Fe$_{14}$NiIr in No. 65 by r²SCAN -> μ_0M_s 2.42 T, Fermi-level spin polarization -46 %
TiFeIr$_{4}$Zn$_{2}$ in No. 123 by r²SCAN -> μ_0M_s 0.45 T, Fermi-level spin polarization 48 %
LaEu$_{3}$Al$_{8}$ in No. 160 by r²SCAN -> μ_0M_s 0.32 T, Fermi-level spin polarization 12 %
NiGe(BO$_{3}$)$_{2}$ in No. 148 by r²SCAN+U -> μ_0M_s 0.27 T
Sr$_{8}$NiAu$_{2}$ in No. 12 by r²SCAN -> μ_0M_s 0.003 T, Fermi-level spin polarization 4 %
K$_{2}$CuP$_{4}$O$_{12}$ in No. 9 by r²SCAN+U -> μ_0M_s 0.045 T
V$_{4}$CrMn in No. 123 by r²SCAN -> μ_0M_s 0.065 T, Fermi-level spin polarization -22 %
hexagonal Sc$_{3}$In in No. 194 by r²SCAN -> μ_0M_s 0.24 T, Fermi-level spin polarization 80 %; vs experimental value: saturation moment per atom 0.0413 μB
Cs$_{2}$Co$_{3}$RhF$_{12}$ in No. 12 by r²SCAN+U -> μ_0M_s 0.12 T, Fermi-level spin polarization 3 %
Ag$_{3}$BrF$_{3}$ in No. 12 by r²SCAN -> μ_0M_s 0.056 T, Fermi-level spin polarization -42 %
NbMnSi in No. 129 by r²SCAN -> μ_0M_s 0.60 T, Fermi-level spin polarization 11 %
C$_{10}$H$_{12}$Cl$_{6}$FeO$_{8}$Ru$_{2}$ in No. 14 by r²SCAN+U+rVV10 -> μ_0M_s 0.088 T
Ta$_{4}$Mn$_{3}$Co in No. 47 by r²SCAN -> μ_0M_s 0.18 T, Fermi-level spin polarization 27 %
Na3Ce3TiS8 in R-3m by r²SCAN -> μ_0M_s 0.093 T, Fermi-level spin polarization 99 %
CsNpPuO$_{6}$ in No. 12 by r²SCAN -> μ_0M_s 0.20 T
K$_{2}$Np$_{2}$PuS$_{6}$ in No. 12 by r²SCAN+rVV10 -> μ_0M_s 0.44 T, Fermi-level spin polarization 100 %
Rb$_{2}$Np$_{2}$Se$_{5}$ in No. 64 by r²SCAN+rVV10 -> μ_0M_s 0.27 T, Fermi-level spin polarization 100 %
V5RuGa2 in P-4m2 by r²SCAN -> μ_0M_s 0.030 T, Fermi-level spin polarization -15 %
BiMg$_{30}$NiO$_{32}$ in No. 47 by r²SCAN+U -> μ_0M_s 0.019 T
Cr14 Mo1 V1 in Cmmm, no. 65 by r²SCAN -> μ_0M_s 0.010 T, Fermi-level spin polarization -20 %
Ba$_{2}$Ag$_{2}$F$_{7}$ in No. 12 by r²SCAN -> μ_0M_s 0.062 T
Rb$_{4}$Y$_{3}$PuSe$_{8}$ in No. 166 by r²SCAN+rVV10 -> μ_0M_s 0.12 T
Ca4Ti4O11 in P1 by r²SCAN -> μ_0M_s 0.10 T, Fermi-level spin polarization 75 %
V$_{2}$PdPt$_{5}$ in No. 55 by r²SCAN -> μ_0M_s 0.27 T, Fermi-level spin polarization 63 %